K2NiF4-type SRO214 by vdW-DF2 => unit cell volume (14 atoms) 205.9 Å³
NiAl<sub>9</sub> (P-6m2, #187) by EAM (force field) => unit cell volume (10 atoms) 163.3 Å³
KAs (Cmcm, #63) by PET-OMat-S (machine-learned potential) => unit cell volume 259.0 Å³, number of atoms in the cell 8
Pt<sub>2</sub>Cu<sub>2</sub>AsPS<sub>4</sub> (Cm, #8) by vdW-DF-cx => unit cell volume (Z = 2) 341.9 Å³, volume per atom 17.09 Å³
HfZrN (P2/m, #10) by DFT-r2SCAN => unit cell volume (6 atoms) 95.64 Å³
Mg<sub>3</sub>Zn<sub>2</sub>CdS<sub>3</sub>Se<sub>3</sub> (P31m, #157) by SevenNet-0 (machine-learned potential) => unit cell volume (Z = 1) 292.0 Å³
Cd2AsBr (No. 160) by r2SCAN+D3(BJ) => unit cell volume (hexagonal axes) 366.0 Å³, number of atoms in the cell 12
Li2BaY2Sc2Te6 (R-3m) by DFT-r2SCAN => unit cell volume (hexagonal axes) 1103 Å³, number of atoms in the cell 39
YPt<sub>2</sub>Si<sub>2</sub> (P4/nmm, #129) by CHGNet 0.3.0 (machine-learned potential) => unit cell volume 173.8 Å³, number of formula units Z 2
La<sub>12</sub>Ni<sub>5</sub>Bi (Immm, #71) by DFT-r2SCAN => unit cell volume (Z = 2) 1060 Å³
Ru6CoNiSi4 (Pm) by DFT-PBE => unit cell volume (12 atoms) 152.9 Å³, volume per atom 12.74 Å³
rock-salt HfN (Fm-3m) by rev-vdW-DF2 => unit cell volume (Z = 4) 91.90 Å³
CaWO4 (P2/c) by DFT-HSE06 => unit cell volume (12 atoms) 155.3 Å³
LiVMoCl<sub>6</sub> (R3, #146) by r2SCAN+U => unit cell volume (hexagonal axes, 27 atoms) 580.5 Å³
Sc<sub>2</sub>InAlO<sub>6</sub> (R3, #146) by DFT-r2SCAN => unit cell volume (hexagonal axes, 30 atoms) 332.4 Å³
HfPtS<sub>4</sub> (P2/m, #10) by rev-vdW-DF2 => unit cell volume (6 atoms) 122.3 Å³
C<sub>8</sub>H<sub>6</sub>N<sub>2</sub>O<sub>2</sub>Te<sub>4</sub> (P-1, #2) by r2SCAN+D3(BJ)-ATM => unit cell volume 323.7 Å³, number of atoms in the cell 22
EuMg2AgSi (I4mm) by DFT-PBEsol => unit cell volume 218.8 Å³, number of atoms in the cell 10
Ge3Sn3C2 (R3m) by BEEF-vdW => unit cell volume (hexagonal axes, 24 atoms) 507.4 Å³, volume per atom 21.14 Å³
rock-salt columbium carbide by DFT-HSE06 => unit cell volume 88.27 Å³, number of atoms in the cell 8
Sc2InN3 (C2/m) by DFT-PBEsol => unit cell volume 279.1 Å³, number of formula units Z 4
Au<sub>2</sub>In (Cmcm, #63) by HSE12 => unit cell volume 234.1 Å³, number of formula units Z 4
ScIn<sub>2</sub>AlN<sub>4</sub> (C2, #5) by DFT-PBE => unit cell volume 371.7 Å³, number of formula units Z 4
Rb<sub>2</sub>ClBr (P4/mmm, #123) by DFT-PBE => unit cell volume 137.8 Å³, number of formula units Z 1, volume per atom 34.44 Å³